DFT results

crystal & symmetry & case & method & remark & maximum S²σ/τ at 300 K [×10¹⁰ W/(m K² s)] \\
\hline
BaSb2F12 & P-1 & holes & HSE06 with spin–orbit coupling & The holes are so heavy that they may hop rather than move in bands, which the calculation assumes & 6.1 \\